Simulation summary

We ran DFT (PBEsol) on Pb on the Zr site in ZrNb₃C₂N₂ (space group P4/mmm) (substituted fraction x = 1/4) and found that its mean density of states in a window of roughly ±0.4 eV centred on EF is 0.373 states/eV per atom.